Calculated properties

formula; space group; functional; phonon-limited resistivity at 300 K along the most conductive direction (r2SCAN) [micro-ohm cm]
HoPtSi; Pnma; r2SCAN; 21.99